Computed values

DFT-r2SCAN gives CuMnIO6 in P42nm a magnitude of the Cu spin magnetic moment with spin-orbit coupling of 0.65 μ_B and a magnitude of the Mn spin magnetic moment with spin-orbit coupling of 3.19 μ_B.
DFT-r2SCAN gives Mn4Sb3Te in P-6m2 a magnitude of the Sb spin magnetic moment with spin-orbit coupling of 0.14 μ_B.
r²SCAN+U gives CuSn(BO3)2 in P-1 a magnitude of the Cu spin magnetic moment with spin-orbit coupling of 0.77 μ_B.
r²SCAN+U gives Rb2TlMo3F12 (rubidium thallium molybdenum fluoride) in C2/m a magnitude of the Mo spin magnetic moment with spin-orbit coupling of 1.70 μ_B and a net spin magnetic moment including spin–orbit interaction of 3.00 μB per formula unit.
DFT-r2SCAN gives Hf2MnFe in Fm-3m a magnitude of the Hf spin magnetic moment with spin-orbit coupling of 0.46 μ_B, a magnitude of the Mn spin magnetic moment with spin-orbit coupling of 3.35 μ_B, a magnitude of the Fe spin magnetic moment with spin-orbit coupling of 2.23 μ_B and a net spin magnetic moment including spin–orbit interaction of 3.72 μB per formula unit.
DFT-r2SCAN predicts that AmSi2 in I41/amd has a magnitude of the Am spin magnetic moment with spin-orbit coupling of 6.05 μ_B.
DFT-r2SCAN gives Ba2UO3N in Immm a magnitude of the U spin magnetic moment with spin-orbit coupling of 0.87 μ_B.
DFT-r2SCAN predicts that K2Pu(BO3)2 in R-3m has a magnitude of the Pu spin magnetic moment with spin-orbit coupling of 3.41 μ_B and a net spin magnetic moment including spin–orbit interaction of 3.86 μB per formula unit.
DFT-r2SCAN predicts that K3OsO4(OH)2 in P21/m has a magnitude of the Os spin magnetic moment with spin-orbit coupling of 0.34 μ_B and a net spin magnetic moment including spin–orbit interaction of 0.97 μB per formula unit.
r²SCAN+U gives K2LiPuCl6 (potassium lithium plutonium chloride) in P21/c a magnitude of the Pu spin magnetic moment with spin-orbit coupling of 4.56 μ_B and a net spin magnetic moment including spin–orbit interaction of 4.86 μB per formula unit.
DFT-r2SCAN gives Fe3RhIr2 intermetallic in Cmmm a magnitude of the Fe spin magnetic moment with spin-orbit coupling of 3.37 μ_B.
DFT-r2SCAN gives GdTl3 intermetallic in Pm-3m a magnitude of the Gd spin magnetic moment with spin-orbit coupling of 7.17 μ_B.
DFT-r2SCAN gives Hf2MnZn6 intermetallic in P-3m1 a magnitude of the Mn spin magnetic moment with spin-orbit coupling of 3.47 μ_B.
DFT-r2SCAN gives FePt14Ga intermetallic in Amm2 a magnitude of the Fe spin magnetic moment with spin-orbit coupling of 3.48 μ_B.
r²SCAN+U gives RbCaUCl6 (rubidium calcium uranium chloride) in P-31c a magnitude of the U spin magnetic moment with spin-orbit coupling of 2.61 μ_B and a net spin magnetic moment including spin–orbit interaction of 2.90 μB per formula unit.
r²SCAN+rVV10 predicts that Na2YNpSe4 (sodium yttrium neptunium selenide) in P2/m has a magnitude of the Np spin magnetic moment with spin-orbit coupling of 3.56 μ_B.